First-principles data

Compound & Symmetry & Case & Theory & Remark & Surface ionisation energy [eV] \\
\hline
BaF$_{4}$Mg (100) surface & Cmc2$_{1}$, no. 36 & top layer BaF4Mg, then BaF4Mg, from the bulk band edges & HSE06 & - & 8.56 \\
TbBr & R-3m & (0001) surface & r2SCAN+D4 & 4f levels left out & 4.68 \\
MgBeSn2As4 & I-4 & (100) surface, 14.4 Å film & r2SCAN & - & 4.81 \\
F$_{18}$P$_{2}$SrXe$_{3}$ (001) surface & C2/m, no. 12 & top layer F, then F (out of Xe$_{2}$F), F$_{2}$P, F, F, 2 F, 2 Xe (out of Xe$_{2}$F), 2 F, Sr and 2 F, from the bulk band edges & r2SCAN+rVV10 & - & 10.77 \\
CSY$_{2}$ (10-11) surface & R-3m, no. 166 & top layer a half-occupied layer of S, then Y, from the bulk band edges & HSE06 & - & 4.25 \\
Be$_{3}$CdS$_{4}$ (11-20) surface & R3m, no. 160 & - & r2SCAN & - & 6.01 \\
B$_{19}$Ba$_{3}$O$_{7}$ (100) surface & C2, no. 5 & - & r2SCAN & - & 5.51 \\
Nd(HCO2)3 & R3m & (11-20) surface, ending in O over H, C and O, from the bulk band edges & r2SCAN & 4f levels left out & 6.94 \\